1. monoclinic Ba2BiSbO6 [#12]: DFT (r2SCAN) cell parameter a 10.46 Å, b 6.041 Å, c-axis lattice parameter 6.094 Å
2. monoclinic CsKO2 [#15]: DFT (r2SCAN) cell parameter a 7.218 Å, b 7.383 Å, c-axis lattice parameter 6.942 Å
3. orthorhombic BrI [#63], -2% biaxial strain in the (001) plane: HSE06+D3 cell parameter a 7.319 Å, b 5.192 Å, c-axis lattice parameter 8.612 Å, theoretical density 4.198 g/cm^3, avg. NN distance rNN 2.713 Å, minimum distance from Br to its nearest neighbors 2.713 Å [observed: unstrained BrI (orthorhombic, Cmc21): density = 4.416 g/cm³ (279 K)]
4. Co4Pt5Ni [P4/mmm], at 1.5 GPa: DFT (r2SCAN) cell parameter a 2.680 Å, c-axis lattice parameter 18.41 Å, theoretical density 15.95 g/cm^3, avg. NN distance rNN 2.637 Å, ⟨d⟩ from the Co site to its 12 NNs 2.656 Å